V2PO4F (Cc) by r2SCAN -> magnetic moment 0.00 μB per formula unit
Li2CdSiO4 (Pmn21) by r2SCAN -> magnetic moment 0.00 μB per formula unit
SrMgBe2H8 (P-3) by r2SCAN+rVV10 -> magnetic moment 0.00 μB per formula unit
Sc2IrGa8 (P4/mmm) by r2SCAN -> magnetic moment 0.00 μB per formula unit